Crystal; Space group; Functional; Result
rhombohedral BaBiO₃; -; r2SCAN; "EFG Vzz (Ba) 5.87 ×10²¹ V/m²; EFG asymmetry parameter η at the Ba site 0.00; absolute value of eQV_zz/h at the barium nucleus 33.5 MHz; highest Ba NQR frequency 16.7 MHz; EFG Vzz (O) 10.8 ×10²¹ V/m²; EFG asymmetry parameter η at the O site 0.05"
Sr3Pt7Ag2; R-3m; r2SCAN; "EFG Vzz (Ag) -13.7 ×10²¹ V/m²; EFG asymmetry parameter η at the Ag site 0.00"
monoclinic Ag1 Sr3 Zn3; C2/m; r2SCAN; "EFG Vzz (Ag) 3.80 ×10²¹ V/m²; EFG asymmetry parameter η at the Ag site 0.06"
tetragonal Ge1 Sb5 Y8; I-4; r2SCAN+rVV10; "EFG Vzz (Ge) 6.25 ×10²¹ V/m²; EFG asymmetry parameter η at the Ge site 0.00; absolute value of eQV_zz/h at the germanium nucleus 29.6 MHz; highest Ge NQR frequency 4.93 MHz"
Pb(IO3)2; P21/c; r2SCAN; "EFG Vzz (Pb) 8.99 ×10²¹ V/m²; EFG asymmetry parameter η at the Pb site 0.37"
monoclinic C₉H₅ClFNO₂S; P2₁/c; r2SCAN+rVV10; "EFG Vzz (F) 28.0 ×10²¹ V/m²; EFG asymmetry parameter η at the F site 0.17"
trigonal Ba1 F6 K1 Sc1; P-31c; r2SCAN; "EFG Vzz (F) 2.72 ×10²¹ V/m²; EFG asymmetry parameter η at the F site 0.43"
orthorhombic As2 Rb8 Te1; Immm; r2SCAN+rVV10; "EFG Vzz (As) -4.00 ×10²¹ V/m²; EFG asymmetry parameter η at the As site 0.06; absolute value of eQV_zz/h at the arsenic nucleus 30.0 MHz; highest As NQR frequency 15.0 MHz; EFG Vzz (Te) 7.04 ×10²¹ V/m²; EFG asymmetry parameter η at the Te site 0.26"
trigonal Co3 Ga2 Zr1; P-3m1; r2SCAN; "EFG Vzz (Zr) -1.01 ×10²¹ V/m²; EFG asymmetry parameter η at the Zr site 0.20; absolute value of eQV_zz/h at the zirconium nucleus 4.30 MHz; highest Zr NQR frequency 1.28 MHz"
monoclinic Mg3 Ru2 Y2; C2/m; r2SCAN; "EFG Vzz (Y) 5.74 ×10²¹ V/m²; EFG asymmetry parameter η at the Y site 0.53; EFG Vzz (Ru) 3.99 ×10²¹ V/m²; EFG asymmetry parameter η at the Ru site 0.05; absolute value of eQV_zz/h at the ruthenium nucleus 44.3 MHz; highest Ru NQR frequency 13.3 MHz"
triclinic C₁₈H₁₃F₃INO₂; P-1; r2SCAN+rVV10; "EFG Vzz (N) -9.60 ×10²¹ V/m²; EFG asymmetry parameter η at the N site 0.26; absolute value of eQV_zz/h at the nitrogen nucleus 4.74 MHz; highest N NQR frequency 3.87 MHz; EFG Vzz (I) 119 ×10²¹ V/m²; EFG asymmetry parameter η at the I site 0.13"
hexagonal Bi2 Mg6 Rh1; P-62m; r2SCAN; "EFG Vzz (Rh) 2.53 ×10²¹ V/m²; EFG asymmetry parameter η at the Rh site 0.00; EFG Vzz (Bi) -1.50 ×10²¹ V/m²; EFG asymmetry parameter η at the Bi site 0.00; absolute value of eQV_zz/h at the bismuth nucleus 15.3 MHz; highest Bi NQR frequency 2.55 MHz"
BiSbTe3; P21/m; r2SCAN+rVV10; "EFG Vzz (Bi) 2.87 ×10²¹ V/m²; EFG asymmetry parameter η at the Bi site 0.30; absolute value of eQV_zz/h at the bismuth nucleus 29.3 MHz; highest Bi NQR frequency 4.84 MHz; EFG Vzz (Sb) -3.29 ×10²¹ V/m²; EFG asymmetry parameter η at the Sb site 0.73"
rhombohedral C2 Li1 O6 Tl1; R-3; r2SCAN; "EFG Vzz (C) 2.91 ×10²¹ V/m²; EFG asymmetry parameter η at the C site 0.00; EFG Vzz (O) 11.8 ×10²¹ V/m²; EFG asymmetry parameter η at the O site 0.90; absolute value of eQV_zz/h at the oxygen nucleus 7.30 MHz; highest O NQR frequency 1.96 MHz"
orthorhombic B2 K3 O6 Y1; Pnnm; r2SCAN; "EFG Vzz (Y) 1.09 ×10²¹ V/m²; EFG asymmetry parameter η at the Y site 0.32; EFG Vzz (B) 2.63 ×10²¹ V/m²; EFG asymmetry parameter η at the B site 0.01; absolute value of eQV_zz/h at the boron nucleus 2.58 MHz; highest B NQR frequency 1.29 MHz"
Pd2NbIn; P4/mmm; r2SCAN; "EFG Vzz (Pd) 2.86 ×10²¹ V/m²; EFG asymmetry parameter η at the Pd site 0.00; absolute value of eQV_zz/h at the palladium nucleus 45.6 MHz; highest Pd NQR frequency 13.7 MHz; EFG Vzz (Nb) 0.01 ×10²¹ V/m²; EFG Vzz (In) -2.85 ×10²¹ V/m²"
tetragonal La1 Ru2 Si2 Y1; P4mm; r2SCAN; "EFG Vzz (La) -8.19 ×10²¹ V/m²; EFG asymmetry parameter η at the La site 0.00; absolute value of eQV_zz/h at the lanthanum nucleus 40.8 MHz; highest La NQR frequency 8.74 MHz; EFG Vzz (Y) -0.08 ×10²¹ V/m²; EFG asymmetry parameter η at the Y site 0.00"
orthorhombic In1 Sc1 Zn1 Zr1; Pmmm; r2SCAN; "EFG Vzz (Sc) 2.02 ×10²¹ V/m²; EFG asymmetry parameter η at the Sc site 0.22; absolute value of eQV_zz/h at the scandium nucleus 10.7 MHz; highest Sc NQR frequency 2.29 MHz; EFG Vzz (Zr) -1.13 ×10²¹ V/m²; EFG asymmetry parameter η at the Zr site 0.93"
rhombohedral Hf2 Sc2 Zr1; R-3m; r2SCAN; "EFG Vzz (Sc) -2.78 ×10²¹ V/m²; EFG asymmetry parameter η at the Sc site 0.00; absolute value of eQV_zz/h at the scandium nucleus 14.8 MHz; highest Sc NQR frequency 3.17 MHz; EFG Vzz (Hf) 7.29 ×10²¹ V/m²; EFG asymmetry parameter η at the Hf site 0.00"
monoclinic C₅H₄CdN₂O₅; P2₁/c; r2SCAN+rVV10; "EFG Vzz (Cd) -10.9 ×10²¹ V/m²; EFG asymmetry parameter η at the Cd site 0.51"
orthorhombic Cu₂C₂N₃H₂Cl₂; Imma; r2SCAN; "EFG Vzz (Cl) 5.86 ×10²¹ V/m²; EFG asymmetry parameter η at the Cl site 0.55; absolute value of eQV_zz/h at the chlorine nucleus 11.6 MHz; highest Cl NQR frequency 6.08 MHz"
monoclinic Cu2 Ge1 S1 Te3 Zn1; Cm; r2SCAN+rVV10; "EFG Vzz (S) 10.9 ×10²¹ V/m²; EFG asymmetry parameter η at the S site 0.33; absolute value of eQV_zz/h at the sulfur nucleus 18.4 MHz; highest S NQR frequency 9.35 MHz"
trigonal C2 S1 Sc6; P-31m; r2SCAN; "EFG Vzz (Sc) 3.10 ×10²¹ V/m²; EFG asymmetry parameter η at the Sc site 0.53; absolute value of eQV_zz/h at the scandium nucleus 16.5 MHz; highest Sc NQR frequency 3.43 MHz; EFG Vzz (C) 0.10 ×10²¹ V/m²; EFG asymmetry parameter η at the C site 0.00"
trigonal Ba1 F6 Fe1 K1; P312; r2SCAN+U; "EFG Vzz (K) 2.88 ×10²¹ V/m²; EFG asymmetry parameter η at the K site 0.00; absolute value of eQV_zz/h at the potassium nucleus 4.20 MHz; highest K NQR frequency 2.10 MHz; EFG Vzz (Ba) 0.29 ×10²¹ V/m²; EFG asymmetry parameter η at the Ba site 0.00"
orthorhombic Co1 Mg1 Zr1; Cmcm; r2SCAN; "EFG Vzz (Mg) -1.47 ×10²¹ V/m²; EFG asymmetry parameter η at the Mg site 0.38; absolute value of eQV_zz/h at the magnesium nucleus 7.07 MHz; highest Mg NQR frequency 2.07 MHz; EFG Vzz (Zr) 3.75 ×10²¹ V/m²; EFG asymmetry parameter η at the Zr site 0.34"
orthorhombic Ge1 Ir1 Sr2; Amm2; r2SCAN; "EFG Vzz (Ge) 6.09 ×10²¹ V/m²; EFG asymmetry parameter η at the Ge site 0.62; absolute value of eQV_zz/h at the germanium nucleus 28.9 MHz; highest Ge NQR frequency 4.66 MHz"
orthorhombic Ag1 Cu1 La2; Amm2; r2SCAN; "EFG Vzz (Cu) -3.68 ×10²¹ V/m²; EFG asymmetry parameter η at the Cu site 0.48; absolute value of eQV_zz/h at the copper nucleus 19.6 MHz; highest Cu NQR frequency 10.1 MHz; EFG Vzz (Ag) -9.01 ×10²¹ V/m²; EFG asymmetry parameter η at the Ag site 0.55"
CsLaTe2; R-3m; r2SCAN+rVV10; "EFG Vzz (Cs) -8.03 ×10²¹ V/m²; EFG asymmetry parameter η at the Cs site 0.00; absolute value of eQV_zz/h at the cesium nucleus 0.666 MHz; highest Cs NQR frequency 0.143 MHz; EFG Vzz (La) 2.14 ×10²¹ V/m²; EFG asymmetry parameter η at the La site 0.00"
hexagonal Ge1 Mg2 Pt3; P6₃/mmc; r2SCAN; "EFG Vzz (Mg) -1.21 ×10²¹ V/m²; EFG asymmetry parameter η at the Mg site 0.00; absolute value of eQV_zz/h at the magnesium nucleus 5.82 MHz; highest Mg NQR frequency 1.75 MHz; EFG Vzz (Ge) -8.40 ×10²¹ V/m²; EFG asymmetry parameter η at the Ge site 0.00"
monoclinic Ag1 Mg8 Pt2; C2/m; r2SCAN; "EFG Vzz (Ag) -3.31 ×10²¹ V/m²; EFG asymmetry parameter η at the Ag site 0.73"
AgNiF4; Cmmm; r2SCAN+U; "EFG Vzz (Ag) 20.9 ×10²¹ V/m²; EFG asymmetry parameter η at the Ag site 0.02; EFG Vzz (Ni) -6.03 ×10²¹ V/m²; EFG asymmetry parameter η at the Ni site 0.15; absolute value of eQV_zz/h at the nickel nucleus 23.6 MHz; highest Ni NQR frequency 11.9 MHz"
monoclinic Hf1 S6 Zr1; Pm; r2SCAN+rVV10; "EFG Vzz (Hf) -3.08 ×10²¹ V/m²; EFG asymmetry parameter η at the Hf site 0.20; absolute value of eQV_zz/h at the hafnium nucleus 251 MHz; highest Hf NQR frequency 53.6 MHz; EFG Vzz (Zr) 0.81 ×10²¹ V/m²; EFG asymmetry parameter η at the Zr site 0.39"